MoIr5Al4 (No. 123)
functional: HSE
cell volume per atom: 14 Å³ per atom

VF4 (No. 12)
functional: r²SCAN+U+rVV10
calculated VBM–CBM gap: 2.2 eV

amorphous Hf92Al8 oxide
functional: r²SCAN+rVV10
remark: a learned potential made the glass
mass density: 9.105 g/cm³
E-modulus: 150.711 GPa
average cation coordination number: 6.322
average bond length d_avg: 2.091 Å
E_form: -3.689 eV atom⁻¹

Hf6C5O (No. 12), (0 1 0)-oriented surface, thickness t = 9.8 Å
functional: GGA-PBEsol
electron work function: 3.8 eV

BaCeCrN4 (P21/m)
functional: r²SCAN
enthalpy of formation: -1.1 eV atom⁻¹

C6H15BrN3NaO3 (No. 159)
functional: r²SCAN+rVV10
bulk modulus B: 23 GPa

Sm2Be2GeO7 (P-421m)
functional: r²SCAN
enthalpy of formation: -3.1 eV atom⁻¹

F-43m HoNiSb(110) on P-43m Cu3TaS4(110)
functional: r²SCAN+rVV10
separation work: 1.62 J m⁻²
minimum interfacial distance: 2.25 Å
interface dipole potential step ΔV: -0.32 eV

BiRe2O6 (No. 15)
functional: r²SCAN
n(O 2p) per atom summed over filled states: 4.9
oxygen 2p band centre (filled states only, Fermi level at zero): -5.46 eV

Yb2Tl (No. 62)
functional: r²SCAN
shear modulus: 19.8 GPa
E-modulus: 50.3 GPa
Poisson ratio (ν): 0.27
ρ: 10.4 g/cm³
bulk modulus (K): 34.7 GPa
Ranganathan–Ostoja-Starzewski anisotropy index: 0.48

ScTi2N2 (No. 71)
functional: r²SCAN
worst-axis ρ_0λ: 13.8 ×10⁻¹⁶ Ω m²

hexagonal MoC(10-10)/orthorhombic ZrGe(001) stack
functional: r²SCAN+rVV10
separation work: 2.88 J m⁻²
minimum interfacial distance: 2.00 Å
Φ(MoC) − Φ(ZrGe): 1.56 eV

RuPt2Al3 (No. 123)
functional: r²SCAN
lattice parameter a: 3.094 Å
lattice parameter c: 8.721 Å
ρ: 11.38 g/cm³
mean nearest-neighbor separation: 2.599 Å
mean Ru–neighbor distance (14 nearest neighbors): 2.776 Å

Mn2Rh (No. 62)
functional: r²SCAN
EFG tensor eigenvalue V_zz for Rh: 3.08 ×10²¹ V/m²
asymmetry parameter of the electric field gradient at Rh: 0.05

HfSiO4 (I41/amd), Mo on Si's site, in the growth that favours it most
functional: r²SCAN with HSE06 band edges
formation energy at the VBM for charge state -4: 27.31 eV

Pd(SO4)2 (No. 12), (0 1 0)-oriented surface, top layer 2 O, then PdS2O4
functional: r²SCAN+rVV10
O surface-atom displacement along the outward normal, referenced to the slab center: 0.05 Å